Q: What does DFT-r2SCAN give for IrZnZr2 (space group P2_1/m) (partner: Ru(0001), face: (0 1 0))?
A: The work of adhesion at the interface with Ru(0001) calculated with the r2SCAN functional is 3.86 J/m².